Simulation summary

ErRhIn (P-62m) | r2SCAN | electric field gradient V_zz at In -2.76 ×10²¹ V/m² | EFG asymmetry parameter η at the In site 0.07 | magnitude of e²qQ/h at the In site 51.6 MHz | highest NQR transition frequency for In 8.59 MHz
triclinic Ba2BiIrO6 (P-1) | r2SCAN | electric field gradient V_zz at Ba -1.50 ×10²¹ V/m² | EFG asymmetry parameter η at the Ba site 0.45 | magnitude of e²qQ/h at the Ba site 8.55 MHz | highest NQR transition frequency for Ba 4.42 MHz | electric field gradient V_zz at Bi 2.49 ×10²¹ V/m²
Sr2IrCu3Ga4 (P-4m2) | r2SCAN | electric field gradient V_zz at Sr -0.68 ×10²¹ V/m² | EFG asymmetry parameter η at the Sr site 0.87 | magnitude of e²qQ/h at the Sr site 5.04 MHz | highest NQR transition frequency for Sr 0.786 MHz
BiTi4S8 (C2) | r2SCAN | electric field gradient V_zz at Bi -9.34 ×10²¹ V/m² | EFG asymmetry parameter η at the Bi site 0.60 | magnitude of e²qQ/h at the Bi site 95.3 MHz | highest NQR transition frequency for Bi 15.4 MHz
Ba4BiSbN (I4mm) | r2SCAN+rVV10 | electric field gradient V_zz at Bi -12.4 ×10²¹ V/m² | EFG asymmetry parameter η at the Bi site 0.00 | magnitude of e²qQ/h at the Bi site 126 MHz | highest NQR transition frequency for Bi 21.0 MHz | electric field gradient V_zz at Sb -4.49 ×10²¹ V/m² | EFG asymmetry parameter η at the Sb site 0.00
orthorhombic ordered RbNa0.5Li0.5S (Ibam) | r2SCAN+rVV10 | electric field gradient V_zz at Rb 2.09 ×10²¹ V/m² | EFG asymmetry parameter η at the Rb site 0.60 | magnitude of e²qQ/h at the Rb site 6.76 MHz | highest NQR transition frequency for Rb 3.58 MHz | electric field gradient V_zz at Na 0.77 ×10²¹ V/m² | EFG asymmetry parameter η at the Na site 0.80
rhombohedral Cs2Na2ZnAs2 (R-3m) | r2SCAN+rVV10 | electric field gradient V_zz at Cs -0.189 ×10²¹ V/m² | EFG asymmetry parameter η at the Cs site 0.00 | magnitude of e²qQ/h at the Cs site 0.016 MHz | highest NQR transition frequency for Cs 0.003 MHz | electric field gradient V_zz at Na 1.38 ×10²¹ V/m² | EFG asymmetry parameter η at the Na site 0.00
TiNi6Al5 (Immm) | r2SCAN | electric field gradient V_zz at Ti -0.52 ×10²¹ V/m² | EFG asymmetry parameter η at the Ti site 0.83 | magnitude of e²qQ/h at the Ti site 3.12 MHz | highest NQR transition frequency for Ti 0.620 MHz
hexagonal ordered Hf0.75Zr0.25 (P6_3/mmc) | r2SCAN | electric field gradient V_zz at Hf 9.09 ×10²¹ V/m² | EFG asymmetry parameter η at the Hf site 0.19 | magnitude of e²qQ/h at the Hf site 740 MHz | highest NQR transition frequency for Hf 158 MHz | electric field gradient V_zz at Zr 4.61 ×10²¹ V/m² | EFG asymmetry parameter η at the Zr site 0.00
SrAgGa2Ge (Imm2) | r2SCAN | electric field gradient V_zz at Ge -4.89 ×10²¹ V/m² | EFG asymmetry parameter η at the Ge site 0.11 | magnitude of e²qQ/h at the Ge site 23.2 MHz | highest NQR transition frequency for Ge 3.86 MHz
cubic CsMgAsO4·6H2O (F-43m) | r2SCAN | electric field gradient V_zz at Cs 0.00 ×10²¹ V/m² | electric field gradient V_zz at Mg 0.00 ×10²¹ V/m² | electric field gradient V_zz at H 2.91 ×10²¹ V/m² | EFG asymmetry parameter η at the H site 0.16 | magnitude of e²qQ/h at the H site 0.201 MHz | highest NQR transition frequency for H 0.159 MHz
tetragonal MgIr2Al2 (P4/mbm) | r2SCAN | electric field gradient V_zz at Mg 0.71 ×10²¹ V/m² | EFG asymmetry parameter η at the Mg site 0.00 | magnitude of e²qQ/h at the Mg site 3.42 MHz | highest NQR transition frequency for Mg 1.03 MHz | electric field gradient V_zz at Al -1.57 ×10²¹ V/m² | EFG asymmetry parameter η at the Al site 0.29
Y3Mg3RhPd2 (P-62m) | r2SCAN | electric field gradient V_zz at Y 0.70 ×10²¹ V/m² | EFG asymmetry parameter η at the Y site 0.35 | electric field gradient V_zz at Mg 0.70 ×10²¹ V/m² | EFG asymmetry parameter η at the Mg site 0.56 | magnitude of e²qQ/h at the Mg site 3.39 MHz | highest NQR transition frequency for Mg 0.963 MHz
triclinic C13H15AlN2 (P-1) | r2SCAN+rVV10 | electric field gradient V_zz at Al -4.71 ×10²¹ V/m² | EFG asymmetry parameter η at the Al site 0.89 | magnitude of e²qQ/h at the Al site 16.7 MHz | highest NQR transition frequency for Al 4.50 MHz
cubic Tl4Mg3SnF12 (Im-3m) | r2SCAN | electric field gradient V_zz at Tl 3.03 ×10²¹ V/m² | EFG asymmetry parameter η at the Tl site 0.00 | electric field gradient V_zz at Mg -2.21 ×10²¹ V/m² | EFG asymmetry parameter η at the Mg site 0.00 | magnitude of e²qQ/h at the Mg site 10.6 MHz | highest NQR transition frequency for Mg 3.19 MHz
monoclinic Y2C2Se (C2/c) | r2SCAN | electric field gradient V_zz at Y -9.57 ×10²¹ V/m² | EFG asymmetry parameter η at the Y site 0.41 | electric field gradient V_zz at C -4.97 ×10²¹ V/m² | EFG asymmetry parameter η at the C site 0.16 | electric field gradient V_zz at Se -2.29 ×10²¹ V/m² | EFG asymmetry parameter η at the Se site 0.94